r²SCAN gives the Mg_i defect in Gd3Y13O24 (P1) a binding energy E_b of one inserted Mg atom of -3.49 eV, an insertion voltage for a single Mg atom of -1.75 V, a ΔV on adding one Mg atom of 14.4 Å^3 and a net spin moment change of the simulation cell after inserting one magnesium atom of 0.00 μ_B.